Simulation summary

Y$_2$LaSi (space group R$\bar{3}$m) by r2SCAN => unit cell volume (hexagonal axes) 398.8 Å³, number of atoms in the cell 12
eta-InCu$_2$ (space group P6$_3$/mmc) by revPBE => unit cell volume (6 atoms) 97.34 Å³
Si$_5$Ge$_3$ (space group P$\bar{4}$3m) by GFN1-xTB (tight binding) => unit cell volume 182.7 Å³, number of formula units Z 1
MoGa$_2$O$_6$ (space group P4$_2$/mnm) by r2SCAN => unit cell volume (18 atoms) 185.8 Å³, volume per atom 10.32 Å³
BiZrBaNaO$_6$ (space group F$\bar{4}$3m) by PBE => unit cell volume 595.3 Å³, number of atoms in the cell 40, volume per atom 14.88 Å³
In5N2PSb2 (space group Cm) by PBEsol => unit cell volume (20 atoms) 470.0 Å³
CaBa$_2$S$_3$ (space group P$\bar{3}$m1) by mBEEF => unit cell volume (6 atoms) 180.0 Å³
BiLa$_2$LiI$_6$ (space group Cm) by r²SCAN+D4 => unit cell volume (Z = 4) 1539 Å³